DFT results

Ti2AlN MAX phase / rMS-RPBEl / unit cell volume 106.2 Å³ / number of atoms in the cell 8